Within r2SCAN meta-GGA, NaBiSnS4 [Pnma] is found to have a volume of the conventional unit cell of 671.7 Å³ and a number of atoms in the cell of 28.
Sn$_{4}$AgAu$_{2}$Ni [P2/m, no. 10] was studied in DFT (PBE), where its volume of the conventional unit cell (8 atoms) equals 176.0 Å³.
Within PET-OMAD-S (machine-learned potential), YSc2GaN4 [C2/m] is found to have a volume of the conventional unit cell of 185.5 Å³ and a number of atoms in the cell of 16.
NbY$_{6}$O$_{12}$ [R-3, no. 148] was studied in MACE-MPA-0 (machine-learned potential), where its volume of the conventional unit cell (hexagonal axes, 57 atoms) equals 797.7 Å³.